rhombohedral Ba2NiCd (R3m, No. 160)
functional: r2SCAN
unit cell volume (hexagonal axes): 473.2 Å³
number of formula units Z: 3

GaSe (C2/m)
functional: r2SCAN+D3(BJ)
unit cell volume (8 atoms): 196.8 Å³
volume per atom: 24.60 Å³

RuRh2Al3 (P4/mmm)
functional: PBEsol
unit cell volume (6 atoms): 78.74 Å³

YAuMg (P-62m)
functional: r2SCAN
unit cell volume: 199.5 Å³
number of formula units Z: 3

tetragonal TiMnFe2Ir2Al2 (P-4m2, No. 115)
functional: PBEsol
unit cell volume: 101.3 Å³
number of formula units Z: 1

LaSc(BO3)2 (R-3c)
functional: PBE
unit cell volume (hexagonal axes, 60 atoms): 723.0 Å³
volume per atom: 12.05 Å³

monoclinic Bi2O2Se (bismuth oxyselenide) (C2/c, No. 15)
functional: HSE06
unit cell volume (Z = 4): 408.3 Å³

tetragonal Hf2ZrSnO8 (P-42m, No. 111)
functional: SevenNet-0 (machine-learned potential)
unit cell volume (12 atoms): 138.3 Å³

tetragonal VRe2 (I4/mmm, No. 139)
functional: PBEsol
unit cell volume (6 atoms): 83.54 Å³

orthorhombic MnOs6Al5 (Cmmm, No. 65)
functional: PBEsol
unit cell volume (Z = 2): 319.2 Å³

tetragonal CuFeS2 (copper iron sulfide) (P-4m2, No. 115)
functional: r2SCAN
unit cell volume: 71.88 Å³
number of formula units Z: 1
volume per atom: 17.97 Å³

tetragonal Y4AlSb5 (I4/m, No. 87)
functional: MACE-MPA-0 (machine-learned potential)
unit cell volume: 586.2 Å³
number of formula units Z: 2